Calculated properties

According to HSE06 hybrid DFT, a H interstitial defect (H(i)) in La20Al20O60 glass (mean over sites) (remark: this method failed its lab check; a learned potential made the glass) has an effective correlation energy U (charge 0) of -2.92 eV. According to HSE06 hybrid DFT, an Au interstitial defect (Au(i)) in Al40O60 glass (mean over sites) (remark: this method failed its lab check; a learned potential made the glass) has an effective correlation energy U (charge +2) of -0.10 eV, an effective correlation energy U (charge +1) of 2.76 eV and an effective correlation energy U (charge 0) of -0.47 eV. At the HSE06 hybrid DFT level, a Cl interstitial defect (Cl(i)) in In40O60 glass (mean over sites) (remark: this method failed its lab check; a learned potential made the glass) shows an effective correlation energy U (charge 0) of -0.70 eV. At the HSE06 hybrid DFT level, a Nb dopant on an Al site (Nb(Al)) in Hf12.5Al25O62.5 glass (mean over sites) (remark: this method failed its lab check; a learned potential made the glass) shows an effective correlation energy U (charge +1) of 0.99 eV and an effective correlation energy U (charge 0) of 0.66 eV. According to HSE06 hybrid DFT, an Os dopant on a Hf site (Os(Hf)) in Hf33.33O66.67 glass (mean over sites) (remark: this method failed its lab check; a learned potential made the glass) has an effective correlation energy U (charge +1) of 1.09 eV, an effective correlation energy U (charge 0) of 0.77 eV and an effective correlation energy U (charge -1) of 0.51 eV. According to HSE06 hybrid DFT, interstitial Ti in amorphous WO3 (mean over sites) (remark: this method failed its lab check; a learned potential made the glass; only 1 of 6 sites gave a value) has an effective correlation energy U (charge +3) of 0.36 eV.